crystal  space group  theory  result
MoSSe  Cm, No. 8  r²SCAN+D3(BJ)  unit-cell volume (Z = 8) 460.1 Å³
MgPbCdO<sub>2</sub>ICl  Cm, No. 8  MACE-MPA-0 (machine-learned potential)  cell volume V 335.4 Å³; number of formula units Z 2
InAl2As3  P3m1  PET-OMAD-S (machine-learned potential)  volume of the conventional unit cell (Z = 1) 147.5 Å³
Zr<sub>5</sub>Ni<sub>2</sub>Pt  P-4m2, No. 115  GGA-PBEsol  conventional cell volume 141.6 Å³; number of formula units Z 1
TaV<sub>6</sub>Ru<sub>5</sub>  Immm, No. 71  r2SCAN meta-GGA  volume of the conventional unit cell (24 atoms) 328.1 Å³
Ba<sub>2</sub>Bi<sub>2</sub>LiAgS<sub>2</sub>Se<sub>4</sub>  Amm2, No. 38  GGA-PBEsol  unit-cell volume 613.1 Å³; number of atoms in the cell 24; volume per atom 25.55 Å³
(PCl<sub>6</sub>)(P<sub>5</sub>N<sub>4</sub>Cl<sub>12</sub>)  P2<sub>1</sub>/m, No. 11  r²SCAN+rVV10  unit cell volume 1351 Å³; number of atoms in the cell 56
orthorhombic PtSi  Pnma  r2SCAN meta-GGA  volume of the unit cell (Z = 4) 120.8 Å³; volume per atom 15.09 Å³
Cs<sub>3</sub>Bi<sub>4</sub>  Immm, No. 71  r²SCAN+rVV10  conventional cell volume (Z = 2) 695.0 Å³
Co<sub>2</sub>AgCu  P-6m2, No. 187  GGA-PBE  volume of the conventional unit cell (Z = 1) 52.31 Å³
NbTa<sub>5</sub>C<sub>6</sub>  P-3m1, No. 164  rSCAN  volume of the unit cell 133.1 Å³; number of formula units Z 1
PuCuHg  P-62m, No. 189  r2SCAN meta-GGA  cell volume V (Z = 3) 192.9 Å³; volume per atom 21.43 Å³